{"compound": "In2F3", "space_group": "C2/m, #12", "method": "r2SCAN meta-GGA", "unit-cell volume [Å³]": 360.0, "number of formula units Z": 4, "volume per atom [Å³]": 18.00}